DFT results

[strained cells' stresses (r2SCAN)] lithium lanthanum antimonide Li6LaSb3 (R-3m), temperature: 900, bands: hse06, carriers: electrons, doping: 19: longitudinal elastic stiffness given to AMSET = 81 GPa
[strained cells' stresses (r2SCAN+rVV10)] rubidium thallium indium selenide RbTlIn2Se4 (P4/nbm), temperature: 600, bands: hse06, carriers: electrons, doping: 19: longitudinal elastic stiffness given to AMSET = 51 GPa
[strained cells' stresses (r2SCAN)] SiSe (Cmc21), temperature: 600, bands: hse06, carriers: holes, doping: 19: longitudinal elastic stiffness given to AMSET = 43 GPa
[strained cells' stresses (r2SCAN)] copper magnesium niobium telluride Cu4MgNb2Te8 (C222), temperature: 600, bands: hse06, carriers: holes, doping: 19: longitudinal elastic stiffness given to AMSET = 36 GPa
[strained cells' stresses (r2SCAN)] wurtsalt ZnZrN2 (P3m1): longitudinal elastic stiffness given to AMSET = 312 GPa